K14ZnGe16 [Pmn21] by DFT-r2SCAN -> unit cell volume (62 atoms) 2003 Å³
ZrSnW2N6 [P1] by r2SCAN+rVV10 -> volume of the conventional unit cell 118.4 Å³, number of atoms in the cell 10, volume per atom 11.84 Å³